Computed values

Within DFT-PBEsol, tetragonal Cu2Ag2SnSb (P4mm) is found to have a unit cell volume of 106.3 Å³ and a number of atoms in the cell of 6.
Within DFT-r2SCAN, monoclinic MnZrO4 (P2/c) is found to have a unit cell volume (12 atoms) of 123.2 Å³.
Within r²SCAN+rVV10, Li2Mn(NH2)N (P-421m) is found to have a unit cell volume of 119.1 Å³, a number of atoms in the cell of 14 and a volume per atom of 8.510 Å³.
Within DFT-PBE, trigonal In2GaAlN4 (P3m1) is found to have a unit cell volume of 108.5 Å³ and a number of formula units Z of 1.
pyrite-type HAlO2 was studied in LAK, where its unit cell volume equals 108.7 Å³ and its number of formula units Z equals 4.
Co4GePt (P-6m2) was studied in MACE-MPA-0 (machine-learned potential), where its unit cell volume equals 74.72 Å³ and its number of formula units Z equals 1.
Within DFT-PBE, ilmenite CdSnO3 (R-3) is found to have a unit cell volume (hexagonal axes) of 413.6 Å³, a number of atoms in the cell of 30 and a volume per atom of 13.79 Å³.
Within DFT-PBEsol, monoclinic SnAsTe3 (P21/m) is found to have a unit cell volume of 300.0 Å³, a number of atoms in the cell of 10 and a volume per atom of 30.00 Å³.
Co7Al2 (P-3m1) was studied in DFT-r2SCAN, where its unit cell volume (Z = 1) equals 102.2 Å³ and its volume per atom equals 11.36 Å³.
Within EAM (force field), tetragonal Ti3W2Al11 (P4mm) is found to have a unit cell volume of 271.1 Å³ and a number of atoms in the cell of 16.
orthorhombic KGa2RuO6 (Cmcm) was studied in r²SCAN+rVV10, where its unit cell volume equals 577.6 Å³, its number of formula units Z equals 4 and its volume per atom equals 14.44 Å³.
Within MACE-MPA-0 (machine-learned potential), tetragonal Gd2BiO2 (I4/mmm) is found to have a unit cell volume (10 atoms) of 211.7 Å³.